DFT results

monoclinic Li3NdEr2Se6 (C2/m) by r²SCAN shifted to the HSE06 gap → static index of refraction (electronic only) 2.47, electronic part of the relative permittivity (εel) 6.11, 589 nm refractive index 2.65, long-wavelength birefringence 0.112, refractive-index anisotropy at 589 nm 0.153, photon energy hν at the 1 per micron onset of direct absorption 3.42 eV
orthorhombic PdCrO4 (Cmmm) by r²SCAN shifted to the HSE06 gap → static index of refraction (electronic only) 3.21, electronic part of the relative permittivity (εel) 10.3, 589 nm refractive index 3.84, long-wavelength birefringence 0.431, refractive-index anisotropy at 589 nm 0.758, photon energy hν at the 1 per micron onset of direct absorption 1.88 eV
AgPSe3F6 (C2/m) by r²SCAN+rVV10 shifted to the HSE06 gap → static index of refraction (electronic only) 2.01, electronic part of the relative permittivity (εel) 4.05, 589 nm refractive index 2.10, long-wavelength birefringence 0.194, refractive-index anisotropy at 589 nm 0.220, Abbe coefficient 14
MgBe2N2 (P-3m1) by r²SCAN shifted to the HSE06 gap → static index of refraction (electronic only) 2.03, electronic part of the relative permittivity (εel) 4.14, 589 nm refractive index 2.06, long-wavelength birefringence 0.068, refractive-index anisotropy at 589 nm 0.074, Abbe coefficient 52
rhombohedral Nd6WO12 (R-3) by r²SCAN shifted to the HSE06 gap → static index of refraction (electronic only) 2.05, electronic part of the relative permittivity (εel) 4.19, 589 nm refractive index 2.09, long-wavelength birefringence 0.039, refractive-index anisotropy at 589 nm 0.042, Abbe coefficient 30
quadruple perovskite YCu3Fe4O12 (Im-3) by r²SCAN+U shifted to the HSE06 gap → static index of refraction (electronic only) 2.83, electronic part of the relative permittivity (εel) 7.99, 589 nm refractive index 4.03, photon energy hν at the 1 per micron onset of direct absorption 2.07 eV, calculated onset–gap separation (E_onset − E_gap) 0.00 eV, photon energy hν at the 10 per micron onset of direct absorption 2.20 eV
AgCuF6 (P312) by r²SCAN shifted to the HSE06 gap → static index of refraction (electronic only) 2.28, electronic part of the relative permittivity (εel) 5.21, 589 nm refractive index 2.58, long-wavelength birefringence 0.156, refractive-index anisotropy at 589 nm 0.226, photon energy hν at the 1 per micron onset of direct absorption 2.95 eV
RbCoIrS3 (P21/m) by r²SCAN shifted to the HSE06 gap → static index of refraction (electronic only) 2.66, electronic part of the relative permittivity (εel) 7.05, 589 nm refractive index 3.10, long-wavelength birefringence 0.610, refractive-index anisotropy at 589 nm 1.212, photon energy hν at the 1 per micron onset of direct absorption 2.16 eV
tetragonal Rb2NaAuF6 (I4/m) by r²SCAN shifted to the HSE06 gap → static index of refraction (electronic only) 1.54, electronic part of the relative permittivity (εel) 2.37, 589 nm refractive index 1.56, long-wavelength birefringence 0.111, refractive-index anisotropy at 589 nm 0.120, Abbe coefficient 36
CsNa3Li12Ge4O16 (I4/m) by r²SCAN shifted to the HSE06 gap → static index of refraction (electronic only) 1.65, electronic part of the relative permittivity (εel) 2.74, 589 nm refractive index 1.67, long-wavelength birefringence 0.002, refractive-index anisotropy at 589 nm 0.003, Abbe coefficient 51
monoclinic C14H8AuFeN7 (C2/m) by r²SCAN+rVV10 shifted to the HSE06 gap → static index of refraction (electronic only) 2.00, electronic part of the relative permittivity (εel) 4.02, 589 nm refractive index 2.14, long-wavelength birefringence 0.244, refractive-index anisotropy at 589 nm 0.302, Abbe coefficient 7.7
triclinic C8H22N8NiO10 (P-1) by r²SCAN+rVV10 shifted to the HSE06 gap → static index of refraction (electronic only) 1.60, electronic part of the relative permittivity (εel) 2.55, 589 nm refractive index 1.61, long-wavelength birefringence 0.184, refractive-index anisotropy at 589 nm 0.191, Abbe coefficient 70